First-principles data

TlAs$_2$O$_6$ (P$\bar{3}$1m, No. 162), electron carriers; r²SCAN with spin–orbit coupling; thermopower at 300 K for a doping level of 1e+18 cm⁻³: -333 uV/K; thermopower at 300 K for a doping level of 1e+19 cm⁻³: -152 uV/K; thermopower at 300 K for a doping level of 1e+20 cm⁻³: -42 uV/K